Crystal	Symmetry	Case	Theory	Result
tetragonal Na2K2SeTe	P4mm, no. 99	-	DFT (r2SCAN)	calculated band gap E_g 2.51 eV
monoclinic IrLaSr2O6	C2/m, no. 12	-	DFT (r2SCAN)	E_hull 41 meV per atom; energy of cohesion 5.67 eV per atom; volumetric mass density 6.74 g/cm³; energy of formation including the spin-orbit interaction -2.517 eV per atom
AgRhBr4	C2/m	-	r²SCAN + SOC	magnitude of the valence-band spin splitting 0.00 meV; spin-splitting parameter α of the valence band 0.00 eV Å; spin splitting of the conduction band 0.00 meV; coefficient α of the linear-in-k spin splitting in the conduction band 0.00 eV Å
BaAg2Si2	I4/mmm	-1% biaxial strain in the (110) plane	DFT (r2SCAN)	lowest zone-center optical phonon frequency (negative if imaginary) 65.20 cm^-1